DFT results

## Pd4In3Al (P4/mmm)
r2SCAN results
cell volume per atom: 16.6 Å3/atom

## MgAu8Ga2 (P-1)
r2SCAN results
V_zz at the Mg nucleus: 2.17 ×10²¹ V/m²
asymmetry parameter η of the Mg EFG tensor: 0.24
magnitude of e²qQ/h at the Mg site: 10.4 MHz
highest pure quadrupole resonance frequency of magnesium: 3.10 MHz
V_zz at the Ga nucleus: -2.46 ×10²¹ V/m²
asymmetry parameter η of the Ga EFG tensor: 0.73

## WMn4Ru (F-43m)
r2SCAN results
average net Bader charge per W atom: 0.31 e
average net Bader charge per Mn atom: 0.07 e
average net Bader charge per Ru atom: -0.60 e

## Na2Mn(CO3)2 (R-3)
r²SCAN+U results
magnitude of e²qQ/h at the Mn site: 7.00 MHz
highest pure quadrupole resonance frequency of manganese: 2.10 MHz
V_zz at the C nucleus: 3.05 ×10²¹ V/m²
asymmetry parameter η of the C EFG tensor: 0.00
V_zz at the O nucleus: -12.6 ×10²¹ V/m²
asymmetry parameter η of the O EFG tensor: 1

## Cs2Ga3 (Fmmm), neutral Ga vacancy (4-fold site), 30-atom cell
r2SCAN results
remark: doubtful: the moment doesn't fit the electron count, so bands are partly filled on this k-mesh
total magnetic moment per cell: 0.778 μ_B
largest on-site spin moment: 0.096 μ_B

## YNiB4 (Pbam)
r2SCAN results
unscreened free-electron (Drude) plasma energy: 3.18 eV
minimum unscreened ħω_p over polarizations: 2.23 eV
energy of the lowest-lying plasmon: 19.28 eV
fraction of incident sunlight absorbed by an opaque specimen: 52 %
visible light transmittance of a 10 nm film: 38 %
hyperbolic window width: 0.00 eV

## BaSrAgBi (F-43m)
r²SCAN+rVV10 results
conduction-band effective mass: 0.14 m_e

## K2Ti2S5 (C2/c)
r2SCAN results
electron effective mass along b: 1.2 m_e
electron effective mass m_e* at 3° to [10−1]: 1.4 m_e
electron effective mass m_e* at 11° to [101]: 3.8 m_e

## PdAu2Ge4 (P2/m)
r2SCAN results
Pd 4d projected DOS at the Fermi level (states/eV per Pd atom): 0.16
Au 5d projected DOS at the Fermi level (states/eV per Au atom): 0.10
Ge 4s projected DOS at the Fermi level (states/eV per Ge atom): 0.063
Ge 4p projected DOS at the Fermi level (states/eV per Ge atom): 0.39

## RbMnSn2I8 (P-1)
r²SCAN+U+rVV10 results
hull distance: 105 meV per atom
density: 4.86 g cm⁻³
energy of formation including the spin-orbit interaction: -0.672 eV/atom

## Hf5NbIn2 (I4/mmm)
r2SCAN results
unit-cell parameter a: 4.369 angstrom
unit-cell edge length c: 18.11 angstrom
density: 11.67 g cm⁻³
average nearest-neighbour interatomic distance: 3.090 angstrom
closest atom–atom distance: 3.090 angstrom

## Nb3Si (I-4), (001)-oriented surface
r2SCAN results
work function: 4.26 eV